DFT results

r2SCAN+rVV10 predicts that amorphous Hf80Ba20 oxide (remark: a learned potential made the glass; this method failed its lab check; its conductivities tend to be low) has an Allen–Feldman κ at 100 K of 0.359 W m⁻¹ K⁻¹, an Allen–Feldman κ at 150 K of 0.482 W m⁻¹ K⁻¹, an Allen–Feldman κ at 200 K of 0.575 W m⁻¹ K⁻¹, an Allen–Feldman κ at 250 K of 0.643 W m⁻¹ K⁻¹, an Allen–Feldman κ at 400 K of 0.749 W m⁻¹ K⁻¹ and an Allen–Feldman κ at 500 K of 0.782 W m⁻¹ K⁻¹.
r2SCAN+rVV10 predicts that amorphous Ge32As29Se39 (remark: a learned potential made the glass; this method failed its lab check; its conductivities tend to be low) has an Allen–Feldman κ at 100 K of 0.164 W m⁻¹ K⁻¹, an Allen–Feldman κ at 150 K of 0.176 W m⁻¹ K⁻¹, an Allen–Feldman κ at 200 K of 0.182 W m⁻¹ K⁻¹, an Allen–Feldman κ at 250 K of 0.184 W m⁻¹ K⁻¹, an Allen–Feldman κ at 400 K of 0.187 W m⁻¹ K⁻¹ and an Allen–Feldman κ at 500 K of 0.188 W m⁻¹ K⁻¹.
r2SCAN+rVV10 predicts that amorphous Zr57Al32Nb11 oxide (remark: a learned potential made the glass; this method failed its lab check; its conductivities tend to be low) has an Allen–Feldman κ at 600 K of 1.25 W m⁻¹ K⁻¹.
r2SCAN+rVV10 gives amorphous As35In17Se48 (remark: a learned potential made the glass; this method failed its lab check; its conductivities tend to be low) an Allen–Feldman κ at 100 K of 0.151 W m⁻¹ K⁻¹, an Allen–Feldman κ at 150 K of 0.161 W m⁻¹ K⁻¹, an Allen–Feldman κ at 200 K of 0.165 W m⁻¹ K⁻¹, an Allen–Feldman κ at 250 K of 0.167 W m⁻¹ K⁻¹, an Allen–Feldman κ at 400 K of 0.169 W m⁻¹ K⁻¹ and an Allen–Feldman κ at 500 K of 0.170 W m⁻¹ K⁻¹.
r2SCAN+rVV10 predicts that amorphous Si0.76Al0.24O1.414N0.31 (remark: a learned potential made the glass; this method failed its lab check; its conductivities tend to be low) has an Allen–Feldman κ at 600 K of 1.25 W m⁻¹ K⁻¹.
r2SCAN+rVV10 predicts that amorphous Sb46Se54 (remark: a learned potential made the glass; this method failed its lab check; its conductivities tend to be low) has an Allen–Feldman κ at 100 K of 0.160 W m⁻¹ K⁻¹, an Allen–Feldman κ at 150 K of 0.171 W m⁻¹ K⁻¹, an Allen–Feldman κ at 200 K of 0.175 W m⁻¹ K⁻¹, an Allen–Feldman κ at 250 K of 0.178 W m⁻¹ K⁻¹, an Allen–Feldman κ at 400 K of 0.180 W m⁻¹ K⁻¹ and an Allen–Feldman κ at 500 K of 0.181 W m⁻¹ K⁻¹.
r2SCAN+rVV10 predicts that amorphous Ge50Se30Te20 (remark: a learned potential made the glass; this method failed its lab check; its conductivities tend to be low) has an Allen–Feldman κ at 600 K of 0.185 W m⁻¹ K⁻¹.
r2SCAN+rVV10 gives amorphous In65W18Ge11Si6 oxide (remark: a learned potential made the glass; this method failed its lab check; its conductivities tend to be low) an Allen–Feldman κ at 600 K of 0.698 W m⁻¹ K⁻¹.